r2SCAN run on Fe₉Mo₃Co₂ (Amm2), P = 10 GPa (remark: doubtful) finished: largest Mo–ligand distance in the first coordination shell = 2.886 Å, volumetric strain = -4.360 %